Formula  Symmetry  Theory  Unit-cell volume [Å³]  Number of formula units Z
Ni2TiSiO6  P-1  r2SCAN+U  812.8  8